Computed values

AgF6KNi in F-43m, No. 216 was studied in r²SCAN+U, where its unit cell volume equals 478.8 Å³ and its number of formula units Z equals 4.

NbS3TeW in Pmm2, No. 25 was studied in PBE+D3(BJ), where its cell volume V (12 atoms) equals 235.2 Å³.